[r²SCAN] Na2PtP (Cmcm): total magnetic moment = 0.00 μB per formula unit
[r²SCANh] rhombohedral AgAsSe2 (R-3m): total spin moment = 0.00 μB/formula unit